{"formula": "MoRh₈", "sg": "No. 139", "xc": "DFT (r2SCAN)", "bulk modulus K [GPa]": 283}